wurtzite aluminum monophosphide | GGA-PBEsol | volume of the conventional unit cell 81.73 Å³ | number of atoms in the cell 4 | volume per atom 20.43 Å³
triclinic HgAuF₅ (mercury gold fluoride) (space group P1̄) | optB86b-vdW | unit cell volume (7 atoms) 108.7 Å³
orthorhombic intermetallic AuZn₆Ga₂ (space group Immm) | r²SCAN | unit cell volume (18 atoms) 315.0 Å³ | volume per atom 17.50 Å³
monoclinic K₂PdICl₄ (space group P2₁/c) | HSEsol | unit cell volume (Z = 4) 946.6 Å³
MgZnSi2O6 (space group Cm) | LDA | unit cell volume 195.4 Å³ | number of formula units Z 2
Al3In3Se2S4 (space group P1) | SOGGA | conventional cell volume 245.6 Å³ | number of formula units Z 1
HgAg5Zn2 (space group I4/mmm) | r²SCAN | cell volume V 274.5 Å³ | number of atoms in the cell 16 | volume per atom 17.16 Å³
monoclinic Zn₂GeF₈ (space group C2/m) | r²SCAN | cell volume 250.1 Å³ | number of atoms in the cell 22
HfSn2S5Se (space group P3m1) | PBE+D3(BJ) | unit-cell volume (Z = 1) 205.3 Å³ | volume per atom 22.81 Å³
hexagonal ZrRuAs (zirconium ruthenium arsenide) (space group P6̄2m) | GGA-PBEsol | cell volume V 144.6 Å³ | number of formula units Z 3 | volume per atom 16.07 Å³
hexagonal LiSnAs (lithium tin arsenide) (space group P6₃mc) | PBEsol+D3(BJ) | unit cell volume (Z = 2) 121.2 Å³
TaNb2Pt3 (space group P4/mmm) | GGA-PBEsol | conventional cell volume 95.16 Å³ | number of formula units Z 1 | volume per atom 15.86 Å³
tetragonal Pb₄CdS₅ (lead cadmium sulfide) (space group I4) | HSE | volume of the conventional unit cell (20 atoms) 510.8 Å³
MgPbSi2Sb4 (space group I-4) | LDA (remark: doubtful: it relaxed to a cell whose proportions differ from the given one's by over 8%) | volume of the conventional unit cell (Z = 2) 481.9 Å³
CaIrO3-type Al2O3 (space group Cmcm) | r2SCAN0 | cell volume V (20 atoms) 160.0 Å³ | volume per atom 8.000 Å³
tetragonal NaZnP (sodium zinc phosphide) (space group P4/nmm) | GGA-PBEsol | unit cell volume (6 atoms) 109.9 Å³
MgHg3S4 (space group P3m1) | GGA-PBEsol | conventional cell volume (8 atoms) 198.2 Å³
tetragonal SrMn₃O₄ (strontium manganese oxide) (space group I4̄2m) | r2SCAN+U | cell volume V (Z = 2) 221.8 Å³
monoclinic HfTa₃C₂ (hafnium tantalum carbide) (space group Pm) | r²SCAN | cell volume 85.92 Å³ | number of formula units Z 1
tetragonal Ge₅SSe₃Te (space group I4mm) | HSE | unit-cell volume 465.4 Å³ | number of formula units Z 2
orthorhombic Y₆Al₃O (yttrium aluminum oxide) (space group Cmc2₁) | r²SCAN | volume of the unit cell (40 atoms) 1025 Å³
cubic Rb₃CrH₆ (rubidium chromium hydride) (space group Fm3̄m) | GGA-PBEsol | unit-cell volume 665.5 Å³ | number of atoms in the cell 40
Zr5Ni4Al (space group P4/m) | r²SCAN | unit-cell volume 169.9 Å³ | number of formula units Z 1
NaVN2 (space group Pna21) | r²SCAN | conventional cell volume (Z = 4) 216.2 Å³ | volume per atom 13.51 Å³